Crystal	Symmetry	Functional	Result
ordered Hg0.25Zn0.75S	R3m	Stillinger-Weber (force field)	unit-cell volume (hexagonal axes) 505.4 Å³; number of atoms in the cell 24
GaAl2P3	I-4m2	PET-OMat-S (machine-learned potential)	volume of the conventional unit cell (Z = 2) 250.6 Å³; volume per atom 20.88 Å³
Be1 S2 Te1 Zn2	Imm2	BEEF-vdW	cell volume 255.2 Å³; number of atoms in the cell 12
Mg2 Pb1 Se1 Te2	Imm2	DFT (LDA)	conventional cell volume (12 atoms) 414.0 Å³; volume per atom 34.50 Å³
CsCrS2O8	P-3	DFT-PBEsol	conventional cell volume 177.6 Å³; number of atoms in the cell 12
LiTh3AsO5	R-3m	DFT-r2SCAN	cell volume (hexagonal axes) 975.6 Å³; number of atoms in the cell 60
Bi2O3 (bismuth oxide)	Iba2	r²SCAN+rVV10	cell volume 340.0 Å³; number of formula units Z 4; volume per atom 17.00 Å³
Li2O	P4/nmm	DFT-r2SCAN	unit cell volume (Z = 2) 47.22 Å³; volume per atom 7.870 Å³
ordered CdTe0.75S0.25	Pmm2	r²SCAN+rVV10	conventional cell volume (8 atoms) 255.4 Å³; volume per atom 31.93 Å³
TiGeSi	Cmcm	DFT-r2SCAN	unit cell volume 181.7 Å³; number of formula units Z 4
Fe1 Li2 O2	C2/m	r²SCAN+U	unit cell volume 179.0 Å³; number of formula units Z 4
At6 Rb2 Te1	I4/m	DFT-r2SCAN	cell volume 862.4 Å³; number of formula units Z 2; volume per atom 47.91 Å³
Ge3 Mo1 Se6	P1	r²SCAN+rVV10	cell volume V (40 atoms) 1013 Å³; volume per atom 25.32 Å³
Ag1 In2 Ni1	Fm-3m	DFT-PBEsol	volume of the unit cell 274.3 Å³; number of formula units Z 4; volume per atom 17.14 Å³
MgSe (magnesium selenide)	I-43m	PET-MAD-S 1.6 (machine-learned potential)	unit cell volume 531.3 Å³; number of formula units Z 8
Cl6 Rb1 V1 W1	P3m1	r²SCAN+U	conventional cell volume 265.1 Å³; number of formula units Z 1
Ga5 In1 P1 Sb5	P3m1	DFT-HSE06	conventional cell volume (12 atoms) 341.2 Å³; volume per atom 28.43 Å³
C3H6N6O5	P21/c	r²SCAN+rVV10	cell volume V 744.0 Å³; number of formula units Z 4
Co1 Fe1 Mo1 Si1	F-43m	r²SCAN+rVV10	unit cell volume (Z = 4) 190.6 Å³
As3 Rb1 Zn4	P4/mmm	DFT-PBE	unit cell volume (Z = 1) 186.4 Å³
Ir1 Nb1 V4	F-43m	optPBE-vdW	cell volume (Z = 4) 345.2 Å³; volume per atom 14.38 Å³
Cu1 Hg1 Na1 S4 Sn1	I-4	DFT-HSE06	volume of the conventional unit cell (Z = 2) 384.8 Å³
AgBiSbTe4	R3m	r²SCAN+D4	cell volume V (hexagonal axes) 642.0 Å³; number of atoms in the cell 21
Al2 Pt1 Th1	Cmcm	r²SCAN+SOC	unit-cell volume 322.3 Å³; number of atoms in the cell 16